monoclinic ordered Hf0.75Zr0.25O2 (P2/m, No. 10)
functional: DFT (PBEsol)
lowest zone-centre optic mode frequency (negative when imaginary): 79.47 cm-1
ε∞ (isotropic average): 4.829
average linear CTE at 300 K: 2.259 10⁻⁶/K
overall Grueneisen parameter (T = 300 K): 0.579
isobaric heat capacity Cp at T = 300 K: 58.02 J/(mol K)
standard entropy at 298.15 K: 61.98 J/(mol K)

orthorhombic Y2NiZnSi2 (Pmm2, No. 25), P = 10 GPa
functional: PBEsol+DMFT
Sommerfeld parameter γ: 9.054 mJ/(mol K²)

orthorhombic Zr2Zn3Al (Fmmm, No. 69)
functional: DFT (r2SCAN)
energy above the ground-state hull: 14 meV per atom
cohesive energy (E_coh): 3.66 eV atom⁻¹
density of states at the Fermi level: 0.44 per eV per atom
unrenormalised electronic heat capacity coefficient: 6.18 mJ/(mol K²)
D_calc: 6.51 g/cm³

tetragonal Mn2CuGa4 (I4/mmm, No. 139)
functional: DFT (r2SCAN)
energy above the ground-state hull: 79 meV per atom
cohesive energy (E_coh): 3.20 eV atom⁻¹
density of states at the Fermi level: 0.32 per eV per atom
unrenormalised electronic heat capacity coefficient: 5.32 mJ/(mol K²)
D_calc: 7.15 g/cm³

LaAu6Si2 (P4/mmm)
functional: DFT (r2SCAN)
energy above the ground-state hull: 13 meV per atom
cohesive energy (E_coh): 4.16 eV atom⁻¹
density of states at the Fermi level: 0.38 per eV per atom
unrenormalised electronic heat capacity coefficient: 8.10 mJ/(mol K²)
D_calc: 13.53 g/cm³
DFT+SOC formation energy: -0.408 eV atom⁻¹

zinc-blende BP (F-43m, No. 216)
functional: DFT (PBEsol)
average linear CTE at 300 K: 2.885 10⁻⁶/K
overall Grueneisen parameter (T = 300 K): 0.696
isobaric heat capacity Cp at T = 300 K: 29.38 J/(mol K)
standard entropy at 298.15 K: 19.814 J/(mol K)
measured: linear thermal expansion coefficient = 2.9 10⁻⁶/K (293 K), heat capacity = 30.25 J/(mol K) (zincblende, 298.15 K), standard entropy = 27 J/(mol K)

orthorhombic FeZn2 (Pnma, No. 62)
functional: PBEsol+DMFT
Sommerfeld parameter γ: 40.17 mJ/(mol K²)

monoclinic Cd2V2O7 (C2/m, No. 12)
functional: DFT (r2SCAN)
lattice vibrational entropy at 50 K: 26 J/(mol K)
lattice vibrational entropy at 100 K: 78 J/(mol K)
lattice vibrational entropy at 200 K: 176 J/(mol K)
lattice vibrational entropy at 298 K: 252 J/(mol K)
lattice vibrational entropy at 600 K: 415 J/(mol K)
lattice vibrational entropy at 1000 K: 547 J/(mol K)

tetragonal TaMoCo5Ni (P4/mmm, No. 123)
functional: PBEsol+DMFT
Sommerfeld parameter γ: 32.536 mJ/(mol K²)

monoclinic BaAl4Se7 (Pc, No. 7)
functional: r2SCAN+rVV10
lattice vibrational entropy at 50 K: 72 J/(mol K)
lattice vibrational entropy at 100 K: 168 J/(mol K)
lattice vibrational entropy at 200 K: 316 J/(mol K)
lattice vibrational entropy at 298 K: 420 J/(mol K)
lattice vibrational entropy at 600 K: 618 J/(mol K)
lattice vibrational entropy at 1000 K: 768 J/(mol K)

Na2RaSn (Pmmn)
functional: DFT (r2SCAN)
energy above the ground-state hull: 0.0 meV per atom
cohesive energy (E_coh): 2.10 eV atom⁻¹
density of states at the Fermi level: 0.03 per eV per atom
unrenormalised electronic heat capacity coefficient: 0.24 mJ/(mol K²)
D_calc: 4.30 g/cm³
DFT+SOC formation energy: -0.387 eV atom⁻¹

tetragonal YNi4P2 (P42/mnm, No. 136)
functional: r2SCAN, harmonic
vibrational contribution to the entropy at 298 K using the r²SCAN functional: 187.6 J/(mol K)
highest Γ-point phonon frequency without LO-TO splitting (r2SCAN): 363 cm-1
r2SCAN most negative phonon frequency (0 if no imaginary modes): 0 cm-1
r2SCAN wavenumber of the lowest Γ-point optical phonon (negative when imaginary): 116 cm-1
centre of gravity of the r²SCAN vibrational density of states: 219 cm-1
r2SCAN zero-point vibrational energy: 40.7 meV per atom

orthorhombic LaScTe3 (Pnma, No. 62)
functional: r2SCAN+rVV10
lattice vibrational entropy at 50 K: 38.0 J/(mol K)
lattice vibrational entropy at 100 K: 94.0 J/(mol K)
lattice vibrational entropy at 200 K: 169.5 J/(mol K)
lattice vibrational entropy at 298 K: 217.0 J/(mol K)
lattice vibrational entropy at 600 K: 303.0 J/(mol K)
lattice vibrational entropy at 1000 K: 366.5 J/(mol K)

orthorhombic VRh2Cu (Pmmn, No. 59)
functional: DFT (r2SCAN)
energy above the ground-state hull: 0.0 meV per atom
cohesive energy (E_coh): 5.20 eV atom⁻¹
density of states at the Fermi level: 0.52 per eV per atom
unrenormalised electronic heat capacity coefficient: 4.92 mJ/(mol K²)
D_calc: 10.28 g/cm³

tetragonal Hf2Fe2In (P4/mbm, No. 127), keeping the Ti2Fe2In lattice
functional: PBEsol+DMFT
Sommerfeld parameter γ: 18.655 mJ/(mol K²)

ScZrTe4 (P2/m)
functional: r2SCAN+rVV10
energy above the ground-state hull: 62 meV per atom
cohesive energy (E_coh): 4.45 eV atom⁻¹
density of states at the Fermi level: 0.36 per eV per atom
unrenormalised electronic heat capacity coefficient: 5.04 mJ/(mol K²)
D_calc: 5.86 g/cm³
DFT+SOC formation energy: -1.085 eV atom⁻¹

Ti2CoPt9 (P4/mmm)
functional: DFT (r2SCAN)
energy above the ground-state hull: 0.0 meV per atom
cohesive energy (E_coh): 6.12 eV atom⁻¹
density of states at the Fermi level: 0.57 per eV per atom
unrenormalised electronic heat capacity coefficient: 16.1 mJ/(mol K²)
D_calc: 17.77 g/cm³
DFT+SOC formation energy: -0.660 eV atom⁻¹

cubic TiCo4Cu (F-43m, No. 216)
functional: PBEsol+DMFT
Sommerfeld parameter γ: 71.64 mJ/(mol K²)

orthorhombic Ti6NbIr5 (Cmmm, No. 65)
functional: DFT (r2SCAN)
energy above the ground-state hull: 10 meV per atom
cohesive energy (E_coh): 6.70 eV atom⁻¹
density of states at the Fermi level: 0.49 per eV per atom
unrenormalised electronic heat capacity coefficient: 13.8 mJ/(mol K²)
D_calc: 12.3 g/cm³
DFT+SOC formation energy: -0.851 eV atom⁻¹

orthorhombic Sr2Ni2Cu (Immm, No. 71)
functional: DFT (r2SCAN)
energy above the ground-state hull: 92 meV per atom
cohesive energy (E_coh): 3.32 eV atom⁻¹
density of states at the Fermi level: 0.40 per eV per atom
unrenormalised electronic heat capacity coefficient: 4.70 mJ/(mol K²)
D_calc: 5.63 g/cm³

Cs2EuV4O12 (P4/mmm)
functional: DFT (r2SCAN)
energy above the ground-state hull: 14 meV per atom
cohesive energy (E_coh): 5.67 eV atom⁻¹
density of states at the Fermi level: 0.42 per eV per atom
unrenormalised electronic heat capacity coefficient: 18.8 mJ/(mol K²)
D_calc: 3.96 g/cm³

monoclinic Nb2O2F3 (C2/c, No. 15)
functional: DFT (r2SCAN)
lattice vibrational entropy at 50 K: 7.0 J/(mol K)
lattice vibrational entropy at 100 K: 30.8 J/(mol K)
lattice vibrational entropy at 200 K: 89.6 J/(mol K)
lattice vibrational entropy at 298 K: 140.7 J/(mol K)
lattice vibrational entropy at 600 K: 249.2 J/(mol K)
lattice vibrational entropy at 1000 K: 334.6 J/(mol K)

tetragonal NbPd6Sb (P4/mmm, No. 123)
functional: DFT (r2SCAN)
energy above the ground-state hull: 50 meV per atom
cohesive energy (E_coh): 4.58 eV atom⁻¹
density of states at the Fermi level: 0.60 per eV per atom
unrenormalised electronic heat capacity coefficient: 11.44 mJ/(mol K²)
D_calc: 11.19 g/cm³
DFT+SOC formation energy: -0.383 eV atom⁻¹

trigonal YMg2S3 (P-3m1, No. 164)
functional: DFT (r2SCAN)
energy above the ground-state hull: 74 meV per atom
cohesive energy (E_coh): 4.54 eV atom⁻¹
density of states at the Fermi level: 0.21 per eV per atom
unrenormalised electronic heat capacity coefficient: 2.94 mJ/(mol K²)
D_calc: 3.43 g/cm³

tetragonal YTi2Ir2 (I4/mmm, No. 139)
functional: DFT (r2SCAN)
energy above the ground-state hull: 0.0 meV per atom
cohesive energy (E_coh): 6.45 eV atom⁻¹
density of states at the Fermi level: 0.93 per eV per atom
unrenormalised electronic heat capacity coefficient: 10.95 mJ/(mol K²)
D_calc: 9.85 g/cm³
DFT+SOC formation energy: -0.908 eV atom⁻¹

Sc2InO (Cmcm)
functional: DFT (r2SCAN)
energy above the ground-state hull: 31 meV per atom
cohesive energy (E_coh): 5.21 eV atom⁻¹
density of states at the Fermi level: 0.41 per eV per atom
unrenormalised electronic heat capacity coefficient: 3.88 mJ/(mol K²)
D_calc: 5.24 g/cm³

rhombohedral MgSc2HfO6 (R-3, No. 148)
functional: DFT (r2SCAN)
lowest zone-centre optic mode frequency (negative when imaginary): 138.2 cm-1
average linear CTE at 300 K: 6.204 10⁻⁶/K
overall Grueneisen parameter (T = 300 K): 0.818
isobaric heat capacity Cp at T = 300 K: 189.2 J/(mol K)
standard entropy at 298.15 K: 165.8 J/(mol K)

tetragonal Sc2TiSnN (P4/mmm, No. 123)
functional: DFT (r2SCAN)
energy above the ground-state hull: 63 meV per atom
cohesive energy (E_coh): 5.35 eV atom⁻¹
density of states at the Fermi level: 0.44 per eV per atom
unrenormalised electronic heat capacity coefficient: 5.25 mJ/(mol K²)
D_calc: 5.36 g/cm³
DFT+SOC formation energy: -1.189 eV atom⁻¹

orthorhombic Y6Mg5Ga (Cmmm, No. 65)
functional: DFT (r2SCAN)
energy above the ground-state hull: 19 meV per atom
cohesive energy (E_coh): 3.22 eV atom⁻¹
density of states at the Fermi level: 1.01 per eV per atom
unrenormalised electronic heat capacity coefficient: 28.7 mJ/(mol K²)
D_calc: 3.76 g/cm³

orthorhombic W2Ru (Cmmm, No. 65)
functional: PBEsol+DMFT
Sommerfeld parameter γ: 5.682 mJ/(mol K²)

monoclinic SrAu6Ge2 (C2/m, No. 12)
functional: DFT (r2SCAN)
energy above the ground-state hull: 85 meV per atom
cohesive energy (E_coh): 3.58 eV atom⁻¹
density of states at the Fermi level: 0.31 per eV per atom
unrenormalised electronic heat capacity coefficient: 6.48 mJ/(mol K²)
D_calc: 12.51 g/cm³
DFT+SOC formation energy: -0.239 eV atom⁻¹

tetragonal IrCu2Ni (I4/mmm, No. 139)
functional: PBEsol+DMFT
Sommerfeld parameter γ: 23.404 mJ/(mol K²)